DFT results

## WPtAg (space group I4mm)
r2SCAN results
conventional cell volume (Z = 6): 287.3 Å³

## V4O7F5 (space group C2)
r2SCAN+U results
unit cell volume: 384.6 Å³
number of atoms in the cell: 32